Pd2Pt (Pnma) / optB86b-vdW / enthalpy of formation: -0.03 eV atom⁻¹
Sr2MgGe2O7 (P-421m) / DFT-r2SCAN (remark: signs depend on the cell's orientation) / second-harmonic generation coefficient d14: 0.16 pm/V